Task: estimate the r2SCAN+rVV10 result for LaFeB (P4/nmm).
Answer: unit cell volume (Z = 2) 109.6 Å³ and volume per atom 18.27 Å³

Q: What does PBEsol+U give for BeCu₂SiSe₄ (I4̄2m, #121)?
A: The unit cell volume is 310.6 Å³ and the number of formula units Z is 2.

Task: estimate the AM05 result for ScGaN₂ (P4/mmm, #123).
Answer: unit cell volume 41.79 Å³, number of formula units Z 1 and volume per atom 10.45 Å³

Q: What does r2SCAN give for Pb₄S₃Te (C2/m, #12)?
A: The unit cell volume is 456.6 Å³ and the number of formula units Z is 2.